Calculated properties

Calculations on KReH2Cl8 [P-1] with r²SCAN+rVV10 yield a mean-field ordering temperature of 100 K, a Curie–Weiss temperature of 92 K, a magnon band width of 51 meV, a fastest spin-wave speed of 4.5 km/s and a lowest magnon velocity of 0.37 km/s.
With DFT-r2SCAN, we obtain for V3CoNi4 [I4/mmm, tetragonal] a mean-field ordering temperature of 340 K.
With r²SCAN+U, we obtain for Rb2NiO2 [I4/mmm, tetragonal] a mean-field ordering temperature of 8.2 K, a Curie–Weiss temperature of -22 K, a magnon band width of 2.1 meV and a fastest spin-wave speed of 0.54 km/s.
Calculations on Cs2MnI2Br4 [I4/mmm, tetragonal] with r²SCAN+U+rVV10 yield a mean-field ordering temperature of 805 K, a Curie–Weiss temperature of 805 K and a magnon band width of 267 meV.